Cs2MgSn (space group Cmcm) / r2SCAN / unit cell volume (Z = 4): 769.0 Å³ / volume per atom: 48.06 Å³